First-principles data

compound  space group  theory  result
K2AgAl3F12  R-3m  r2SCAN  average QTAIM charge of K 0.93 e; average QTAIM charge of Ag 0.80 e; average QTAIM charge of Al 2.64 e; average QTAIM charge of F -0.88 e
RbLuSe2  R-3m  r2SCAN+rVV10  average QTAIM charge of Rb 0.78 e; average QTAIM charge of Lu 1.93 e; average QTAIM charge of Se -1.36 e
SrPd3Pt2  P6/mmm  r2SCAN  average QTAIM charge of Sr 1.45 e; average QTAIM charge of Pd -0.15 e; average QTAIM charge of Pt -0.50 e
HgH4TeO6  Pna21  r2SCAN+rVV10  average QTAIM charge of Hg 1.14 e; average QTAIM charge of H 0.65 e; average QTAIM charge of Te 3.46 e; average QTAIM charge of O -1.20 e
Nb3WSe8  Cm  r2SCAN+rVV10  average QTAIM charge of Nb 1.53 e; average QTAIM charge of W 1.14 e; average QTAIM charge of Se -0.72 e
Ca3ZnGe3  C2/m  r2SCAN  average QTAIM charge of Ca 1.35 e; average QTAIM charge of Zn -0.14 e; average QTAIM charge of Ge -1.30 e
MgAlVO4  Imma  r2SCAN+U  average QTAIM charge of Mg 1.75 e; average QTAIM charge of Al 2.56 e; average QTAIM charge of V 1.93 e; average QTAIM charge of O -1.56 e
TlPbPS4  P21/m  r2SCAN+rVV10  average QTAIM charge of Tl 0.68 e; average QTAIM charge of Pb 1.15 e; average QTAIM charge of P 1.57 e; average QTAIM charge of S -0.85 e